DFT results

According to r2SCAN+U, LiPbCrO4 in Imma has a net magnetization of 0.0 μB/atom.
According to r2SCAN, NiV4S8(20-1) in C2/m (S termination above 2 S, S and 3 V, from the bulk band edges) has a surface ionization energy of 6.1 eV.